Simulation summary

r²SCAN run on Co2InTb2 (Cmmm), (010) slab finished: surface energy = 1.12 J/m²
r²SCAN run on LiNi2P2 (I4/mmm), (101) slab, no spin finished: surface energy = 0.94 J/m²
PBEsol run on Al8Au (I4/mmm), (001) slab, 4.0 Å film finished: surface energy = 1.07 J/m²
SG4 run on Pb2Pd (I4/mcm), (100) slab, 17.2 Å film (remark: doubtful: it includes the strain energy of another functional's geometry) finished: surface energy = 0.72 J/m²
r²SCAN run on AsCu3S2Se2 (C2), (001) slab, top layer a half layer of Cu, then Se finished: surface energy = 0.38 J/m²
r2SCAN+rVV10 run on InAs2Se6 (C2/c), (001) surface finished: surface energy = 0.15 J/m²
HISS run on Ag3Te (P63/mmc), (0001) slab, 9.5 Å film (remark: doubtful: it includes the strain energy of another functional's geometry) finished: surface energy = 0.55 J/m²
r²SCAN run on Na3C4S (Immm), (001) surface, another cut finished: surface energy = 0.32 J/m²
r²SCAN run on NW (P63mc), (20-21) slab finished: surface energy = 1.99 J/m²
HISS run on NiSe4V2 (C2/m), (010) slab, 6.7 Å film (remark: doubtful: it includes the strain energy of another functional's geometry) finished: surface energy = 0.60 J/m²
r²SCAN run on U2PdGa3 (Cm), (001) surface finished: surface energy = 1.37 J/m²
r²SCAN run on BiInTe (Pnma), (001) slab finished: surface energy = 0.27 J/m²
r²SCAN run on Cr4SSe3Zn (P-31m), (2-1-12) slab finished: surface energy = 0.48 J/m²
r2SCAN+rVV10 run on NO2 (R-3), (11-20) slab finished: surface energy = 0.03 J/m²
r²SCAN run on Fe4Zn (Fmmm), (001) surface finished: surface energy = 1.74 J/m²
r²SCAN run on AlCoCsF6 (Imma), (101) slab finished: surface energy = 0.59 J/m²